Calculations on monoclinic Nb2ZrHfO8 (Pm) with DFT-r2SCAN (remark: doubtful) yield an electronic density of states near the Fermi level (within about 0.4 eV) of 0.413 states/eV per atom.

With DFT-PBEsol, we obtain for HfNbC2 (P4/mmm) an electronic density of states near the Fermi level (within about 0.4 eV) of 0.292 states/eV per atom, a G_VRH of 207.1 GPa, an E_VRH of 501.2 GPa, a maximum phonon frequency at Γ (simulation cell) of 629.4 cm⁻¹, a Voigt-Reuss-Hill Poisson ratio ν_VRH of 0.210 and a longitudinal wave velocity of the polycrystalline aggregate of 7.291 km/s.

Calculations on an O dopant on a C site (O_C) (site 2 of 2) in ζ-Nb4C3 (sublattice concentration 1/12) with DFT-PBEsol (remark: doubtful: the average over energy may be far from the value at the Fermi level itself, and can even change the other way) yield an electronic density of states near the Fermi level (within about 0.4 eV) of 0.358 states/eV per atom.

Calculations on Hf4AuCuAl6 (C2/m) (+1% biaxial strain in the (001) plane) with DFT (LDA) yield an electronic density of states near the Fermi level (within about 0.4 eV) of 0.656 states/eV per atom.

Calculations on TiVO4 (Cmcm) with WC yield an electronic density of states near the Fermi level (within about 0.4 eV) of 0.457 states/eV per atom, a spin polarization around the Fermi energy of 48.72 % and a highest spin moment of any atom of 0.412 μ_B.

Calculations on cubic palladium (Pd) (Fm-3m) with DFT (LDA) (remark: doubtful) yield an electronic density of states near the Fermi level (within about 0.4 eV) of 1.587 states/eV per atom.

With DFT-r2SCAN, we obtain for tetragonal Ti2CN (P4/mmm) an electronic density of states near the Fermi level (within about 0.4 eV) of 0.290 states/eV per atom.

Calculations on tetragonal VLiF4 (I41md) with DFT-PBE (remark: doubtful) yield an electronic density of states near the Fermi level (within about 0.4 eV) of 0.506 states/eV per atom and a spin polarization around the Fermi energy of 100 %.

With DFT-r2SCAN, we obtain for a neutral vacant O site (Va_O) (next to 1 Ir, 1 Ti and 1 W) in orthorhombic Ir2TiWO8 (Immm) (24-atom simulation cell) an electronic density of states near the Fermi level (within about 0.4 eV) of 0.151 states/eV per atom.

Calculations on tetragonal Si3CGe2 (I-4m2) with DFT-r2SCAN yield an electronic density of states near the Fermi level (within about 0.4 eV) of 0.081 states/eV per atom.

Calculations on a neutral Mo vacancy in α-MoB2 (P6/mmm) (24-atom cell) with DFT-PBEsol yield an electronic density of states near the Fermi level (within about 0.4 eV) of 0.446 states/eV per atom.

With DFT-PBEsol, we obtain for a neutral Mo-on-Ta antisite in TaMoS3Se (P3m1) (24-atom cell) an electronic density of states near the Fermi level (within about 0.4 eV) of 0.301 states/eV per atom.

Calculations on moncheite (platinum ditelluride) with DFT-r2SCAN yield an electronic density of states near the Fermi level (within about 0.4 eV) of 0.358 states/eV per atom.

Calculations on L12 Cu3Al (Pm-3m) with DFT-PBEsol yield an electronic density of states near the Fermi level (within about 0.4 eV) of 0.297 states/eV per atom, a G_VRH of 53.15 GPa, an E_VRH of 142.6 GPa, a maximum phonon frequency at Γ (simulation cell) of 302.6 cm⁻¹, an enthalpy of mixing ΔH_mix with respect to pure Fm-3m copper and Fm-3m aluminum of -190.8 meV atom⁻¹ and a Voigt-Reuss-Hill Poisson ratio ν_VRH of 0.342. In the lab, Cu3Al (bcc, Im-3m) shows a Young's modulus of 81.4 GPa (polycrystal, 873 K).

With DFT-PBEsol, we obtain for TaNbC (P-3m1) (2 + 2 superlattice) an electronic density of states near the Fermi level (within about 0.4 eV) of 0.400 states/eV per atom, a G_VRH of 115.5 GPa, an E_VRH of 300.7 GPa, an elastic tensor component C11 of 462.7 GPa, an elastic tensor component C12 of 159.2 GPa and an elastic tensor component C13 of 138.1 GPa.

Calculations on trigonal AgHgBrI (P3m1) (at 6 GPa) with DFT (LDA) (remark: doubtful) yield an electronic density of states near the Fermi level (within about 0.4 eV) of 0.541 states/eV per atom.

Calculations on a neutral Si antisite on the Sn site (Si_Sn) in hexagonal GeSiCSn (P63mc) (32-atom simulation cell) with DFT-PBEsol yield an electronic density of states near the Fermi level (within about 0.4 eV) of 0.114 states/eV per atom.

With DFT-r2SCAN, we obtain for monoclinic NiNbZrHfSi4 (Pm) (m/n superlattice, m = 1, n = 1) an electronic density of states near the Fermi level (within about 0.4 eV) of 0.424 states/eV per atom.

Calculations on cubic ordered Ta0.5Nb0.5 (Pm-3m) with DFT-PBE yield an electronic density of states near the Fermi level (within about 0.4 eV) of 1.378 states/eV per atom and an enthalpy of mixing ΔH_mix with respect to pure Im-3m niobium and Im-3m tantalum of -1.699 meV atom⁻¹.

With DFT-r2SCAN, we obtain for tetragonal TeSe (P4/mmm) an electronic density of states near the Fermi level (within about 0.4 eV) of 0.581 states/eV per atom.

Calculations on a neutral vacant Se site (Va_Se) (next to 2 Sc and 2 Zr) in orthorhombic ZrSc2As2Se2 (Pmmm) (28-atom simulation cell) with DFT (LDA) yield an electronic density of states near the Fermi level (within about 0.4 eV) of 0.337 states/eV per atom.

With DFT-r2SCAN, we obtain for CsCl-type ruthenium monoaluminide an electronic density of states near the Fermi level (within about 0.4 eV) of 0.715 states/eV per atom.

Calculations on hexagonal hafnium diboride with DFT-PBEsol yield an electronic density of states near the Fermi level (within about 0.4 eV) of 0.093 states/eV per atom, a G_VRH of 256.9 GPa, an E_VRH of 583.1 GPa, an elastic tensor component C11 of 626.6 GPa, an elastic tensor component C12 of 66.17 GPa and an elastic tensor component C13 of 134.4 GPa. Experimentally, it has a shear modulus of 223 GPa (ceramic) and a Young's modulus of 500 GPa (AlB2 type).

With rev-vdW-DF2, we obtain for rhombohedral palladium dibromide (PdBr2) (R-3m) (remark: doubtful) an electronic density of states near the Fermi level (within about 0.4 eV) of 1.348 states/eV per atom.

Calculations on orthorhombic titanium(IV) selenide (TiSe2) (Pbcn) with DFT-PBEsol yield an electronic density of states near the Fermi level (within about 0.4 eV) of 0.413 states/eV per atom.

With DFT-PBE, we obtain for D022 VAl3 (I4/mmm) an electronic density of states near the Fermi level (within about 0.4 eV) of 0.294 states/eV per atom.

With DFT-PBEsol, we obtain for VTiCN (R3m) an electronic density of states near the Fermi level (within about 0.4 eV) of 0.425 states/eV per atom.

Calculations on a Ga dopant on a Sn site (Ga_Sn) (site 2 of 4) in trigonal SnSTe (P3m1) (doped with 8.33% gallium) with r2SCAN+D3(BJ) yield an electronic density of states near the Fermi level (within about 0.4 eV) of 0.258 states/eV per atom.

Calculations on face-centered cubic iridium with DFT-PBE yield an electronic density of states near the Fermi level (within about 0.4 eV) of 0.969 states/eV per atom.

Calculations on trigonal Ru3AlHf2 (P-3m1) with DFT-PBE yield an electronic density of states near the Fermi level (within about 0.4 eV) of 0.401 states/eV per atom.

Calculations on tetragonal NbZrC2 (P4/mmm) (m/n superlattice, m = 1, n = 1) with DFT-r2SCAN yield an electronic density of states near the Fermi level (within about 0.4 eV) of 0.292 states/eV per atom, an orientationally averaged unscreened plasma frequency of 6.019 eV, a Drude ħω_p (ab-plane component) of 5.802 eV, an ω_p ∥ c of 6.431 eV, a mean ρ_0 × λ over crystal directions of 10.34 10⁻¹⁶ Ω m² and a basal-plane ρλ of 10.99 10⁻¹⁶ Ω m².

Calculations on a neutral H interstitial in Mg3ZnIn2 (P-62m) (36-atom cell) with DFT-PBE yield an electronic density of states near the Fermi level (within about 0.4 eV) of 0.409 states/eV per atom.